Crystal; Space group; Method; Remark; Result
orthorhombic WMnB; Pmma; r²SCAN; metallic, and in good metals electrons carry most of the heat; "Pugh's ratio B/G 1.44; speed of sound (longitudinal) 6.36 km/s; transverse wave speed c_T 3.82 km/s; Debye velocity 4.23 km/s; Debye temperature T_D 572 K; amorphous limit of the lattice thermal conductivity 1.6 W/m·K"
triclinic BaH2S8; P-1; r2SCAN+rVV10; -; calculated smallest direct band-gap energy E_g,dir 2.35 eV